According to PBEsol, Mn4NiC2As (P-6m2) has a volume of the conventional unit cell (Z = 1) of 83.39 Å³ and a volume per atom of 10.42 Å³.
According to PET-OMat-S (machine-learned potential), rhombohedral Ge3C (R-3m, No. 166) has a volume of the conventional unit cell (hexagonal axes) of 424.3 Å³ and a number of atoms in the cell of 24.
According to r²SCAN, tetragonal AuAlSe2 (P4_2/m, No. 84) has a volume of the conventional unit cell of 234.2 Å³ and a number of formula units Z of 2.
At the PBEsol level, rhombohedral Mg5S2Se2Te (R3m, No. 160) shows a volume of the conventional unit cell (hexagonal axes) of 777.8 Å³ and a number of atoms in the cell of 30.
According to r²SCAN, orthorhombic Os2Si (Pnma, No. 62) has a volume of the conventional unit cell of 160.0 Å³ and a number of atoms in the cell of 12.
At the r²SCAN level, monoclinic SrCdAlF7 (P2_1/c, No. 14) shows a volume of the conventional unit cell (Z = 4) of 512.8 Å³.
According to MACE-MPA-0+D3(BJ) (machine-learned potential), trigonal SnSi2C3 (P3m1, No. 156) has a volume of the conventional unit cell of 145.8 Å³ and a number of formula units Z of 2.
At the optB88-vdW level, rock-salt hafnium nitride (Fm-3m, No. 225) shows a volume of the conventional unit cell of 92.73 Å³ and a number of formula units Z of 4.
At the r²SCAN level, tetragonal SrAu2O2 (I4_1/amd, No. 141) shows a volume of the conventional unit cell (Z = 4) of 350.6 Å³.
At the r²SCAN level, hexagonal ZrO (P-62m) shows a volume of the conventional unit cell (6 atoms) of 77.22 Å³.
According to PBE, hexagonal CoAl (cobalt aluminide) (P-6m2, No. 187) has a volume of the conventional unit cell (2 atoms) of 24.59 Å³.
At the r²SCAN level, orthorhombic Mn5As4 (Cmc2_1, No. 36) shows a volume of the conventional unit cell of 622.1 Å³ and a number of atoms in the cell of 36.
According to LAK, Mg12Be12Al3Si22P47 (P1) has a volume of the conventional unit cell of 1838 Å³ and a number of atoms in the cell of 96.
At the PBE level, tetragonal HfNbC2 (P4/mmm, No. 123) shows a volume of the conventional unit cell (Z = 1) of 47.50 Å³ and a volume per atom of 11.87 Å³.
According to PBEsol, rhombohedral NbGaCl6 (R-3, No. 148) has a volume of the conventional unit cell (hexagonal axes) of 628.0 Å³, a number of formula units Z of 3 and a volume per atom of 26.16 Å³.
According to PBE, BaSrHf2O6 (Amm2) has a volume of the conventional unit cell of 291.7 Å³ and a number of atoms in the cell of 20.
According to BLYP, orthorhombic FePdNi (Imm2, No. 44) has a volume of the conventional unit cell (6 atoms) of 81.14 Å³ and a volume per atom of 13.52 Å³.
At the PET-OMat-S (machine-learned potential) level, cubic ScSi2 (scandium disilicide) (Fm-3m, No. 225) shows a volume of the conventional unit cell of 243.8 Å³ and a number of atoms in the cell of 12.
According to EAM (force field), CoAg (R-3m) has a volume of the conventional unit cell (hexagonal axes) of 85.78 Å³ and a number of atoms in the cell of 6.
According to r²SCAN+U, Tl-2201 (Tl-2201) (I4/mmm, No. 139) has a volume of the conventional unit cell (22 atoms) of 354.0 Å³.
At the MACE-MPA-0+D3(BJ) (machine-learned potential) level, SbP3S2Se4 (Cm) shows a volume of the conventional unit cell of 481.0 Å³ and a number of atoms in the cell of 20.
At the PBEsol level, monoclinic SnSi7Ge8 (Pm, No. 6) shows a volume of the conventional unit cell of 352.7 Å³ and a number of atoms in the cell of 16.
At the PET-OMat-S (machine-learned potential) level, C15 LaMg2 shows a volume of the conventional unit cell (Z = 8) of 677.4 Å³.
At the r²SCAN+rVV10 level, tetragonal Ba2TeSe2 (I4/mmm, No. 139) shows a volume of the conventional unit cell of 340.7 Å³ and a number of atoms in the cell of 10.